Calculated properties

Cr3 Pd12 V1 (P4/mmm) by r2SCAN → elastic shear modulus 63.2 GPa, modulus of elasticity in tension 169 GPa, Poisson ratio 0.34, theoretical density 10.5 g cm⁻³, B 171 GPa, Ranganathan–Ostoja-Starzewski anisotropy index 1.4
GeAs2O7 (P63/m), on the lattice of SiAs2O7 by AK13 (remark: doubtful) → hole conductivity effective mass (directional harmonic mean) 3.586 m_0
Cr2 Fe1 Ni9 (P4/mmm) by r2SCAN → volume scaling exponent of the magnetic moment 1.33, B 195 GPa
Ba2 In2 Mg1 Sr1 (Pmc2₁) by r2SCAN → 5p orbital population per Ba atom (occupied states) 6.0, occupied Ba 5p band center relative to the Fermi level -14.28 eV, 5s orbital population per In atom (occupied states) 1.7, occupied In 5s band center relative to the Fermi level -5.11 eV, 5p orbital population per In atom (occupied states) 3.4, occupied In 5p band center relative to the Fermi level -0.96 eV
Ag1 Mg1 Y2 (Amm2) by AM05 → density of states within about 0.2 eV of the Fermi energy 1.335 states/eV per atom, average band velocity magnitude at E_F 2.276 10⁵ m/s
Au4 In2 Y3 (Amm2) by r2SCAN → density of states at the Fermi energy 0.59 per eV per atom
CoNb2S6 (P-1) by HSE06 → calculated VBM–CBM gap 0.26 eV
Mo1 Ta2 Ti6 (P-3) by r2SCAN → volume per atom 17.1 Å3/atom
Co1 Ru5 V4 (P4/mmm) by r2SCAN → magnetic polarization J 0.083 T, spin polarization at the Fermi level -59 %
Cs3BiSe3 (P213) by r2SCAN and r2SCAN+rVV10 → highest infrared-active longitudinal optical mode frequency 198 cm-1
Au1 Pa1 Rb1 Te3 (Cmcm) by r2SCAN+rVV10 → average Rb Bader charge 0.79 e, average Au Bader charge -0.41 e, average Pa Bader charge 1.91 e, average Te Bader charge -0.76 e
Ba1 O4 (C2/c) by vdW-DF2 → density of states within about 0.4 eV of the Fermi energy 1.271 states/eV per atom